Computed values

LaPtSi₂ in Cmcm was studied in r2SCAN meta-GGA, where its La RMS displacement per axis at 0 K equals 0.034 angstrom, its Pt RMS displacement per axis at 0 K equals 0.030 angstrom and its Si RMS displacement per axis at 0 K equals 0.050 angstrom.
Co₈FeAg in P2/m (1 + 1 superlattice) was studied in HSE06 hybrid DFT, where its computed E_gap equals 0.00 eV.
Within r2SCAN meta-GGA, Sc2WC3 in Pbam is found to have a ρ × λ (worst axis) of 46.9 ×10⁻¹⁶ Ω m².
Substitutional N on the Se site (NSe) in ordered ZrSe₀.₅S₁.₅ in C2/m (in the growth that favours it most) was studied in r2SCAN+rVV10 with HSE06 band edges, where its formation energy in the 0 charge state with the Fermi level at the valence band maximum equals 1.76 eV and its formation energy in the -1 charge state with the Fermi level at the valence band maximum equals 1.77 eV.
Cs₂In₃ in I4/mmm was studied in DFT-LDA (remark: doubtful: it includes the strain energy of another functional's geometry), where its formation enthalpy equals -0.23 eV/atom.
Within MS2, Bi₂CdS₄ in C2/m is found to have a formation enthalpy of -0.45 eV/atom.
Within r2SCAN meta-GGA, Ti₉Be₄C₉ in R3̄m is found to have a bulk modulus K of 241 GPa.
Within r2SCAN meta-GGA, TiMnCo₄Ge₂ in I4₁/amd is found to have a G of 106 GPa and a Young's modulus of elasticity of 271 GPa.